First-principles data

According to HSE06, famatinite-type Cu3AsSe4 has a volume of the conventional unit cell (16 atoms) of 346.3 Å³.
At the GGA-PBEsol level, iron cobalt boride (FeCoB2) (I-4m2) shows a cell volume (16 atoms) of 123.2 Å³.
At the GFN1-xTB (tight binding) level, Ti2CN (R-3m) shows a volume of the conventional unit cell (hexagonal axes) of 114.1 Å³ and a number of formula units Z of 3.
At the GGA-PBE level, cubic magnesium stannide shows a unit cell volume of 315.9 Å³ and a number of formula units Z of 4.
According to r²SCAN, Pd2CuSn (Pmma) has a unit-cell volume of 246.2 Å³ and a number of formula units Z of 4.
According to TM, the Sr-Ag compound SrAg (Pm-3m) has a conventional cell volume of 57.81 Å³ and a number of atoms in the cell of 2.
At the r²SCAN level, zinc metagermanate (ZnGeO3) (P-31c) shows a unit-cell volume of 199.6 Å³ and a number of formula units Z of 4.
According to HISS, the Ta-Ru-Rh-Cu compound TaRuRhCu (Pmmm) has a cell volume V of 55.41 Å³, a number of formula units Z of 1 and a volume per atom of 13.85 Å³.